Within r2SCAN shifted to the HSE06 gap, BiAuO2 (P63/mmc) is found to have a computed optical absorption onset relative to Eg of 1.35 eV, an E_onset (direct absorption, α = 10/μm) of 3.27 eV, a direct-transition absorption coefficient α(589 nm) of 0.00 per μm and an ideal solar cell efficiency for a 0.5 μm thick absorber with direct absorption only of 3.6 %.
K₆Cu₂O₅ (C2/m, #12) was studied in HSE, where its largest magnitude of the magnetisation integrated over one Cu-centred atomic sphere equals 0.61 Bohr magnetons and its largest magnitude of the magnetisation integrated over one O-centred atomic sphere equals 0.13 Bohr magnetons.